SnRe₂O₆ (P3̄1m) was studied in r²SCAN, where its net magnetic moment equals 0.00 μB per formula unit. Within r2SCANh, LiTlZn₁₄S₁₆ (P3m1) is found to have a net magnetic moment of 0.00 μB per formula unit. Ti3VS3Se5 (P3m1) was studied in HSE06+D3(BJ) (remark: another spin order may be lower), where its net magnetic moment equals 1.05 μB per formula unit. CaPd₃Si₂ (P6/mmm) was studied in GGA-PBEsol, where its net magnetic moment equals 0.00 μB per formula unit. Mn5Sb (Cmmm) was studied in r²SCAN, where its net magnetic moment equals 3.1 μB per formula unit. Within HSE, orthorhombic inverse perovskite Ca₃SiO (Pnma) is found to have a net magnetic moment of 0.00 μB per formula unit. Within mTASK, CoAg₄Cu₃ (P3m1) (remark: another spin order may be lower) is found to have a net magnetic moment of 1.97 μB per formula unit. Na₃CuO₂ (P4₂/mnm) was studied in r²SCAN, where its net magnetic moment equals 0.00 μB per formula unit. Within r2SCAN+U, Lu2CrSbO7 (C2/c) (remark: the magnetic order is undecided) is found to have a net magnetic moment of 3.00 μB per formula unit. MnZnF₄ (P1̄) was studied in r2SCAN50 (remark: not the ground state), where its net magnetic moment equals 5.00 μB per formula unit. B2 NiMn (Pm-3m) was studied in RPBE, where its net magnetic moment equals 0.00 μB per formula unit. BaPbFeNbO₆ (F4̄3m) was studied in SCAN (remark: another spin order may be lower), where its net magnetic moment equals 5.0 μB per formula unit.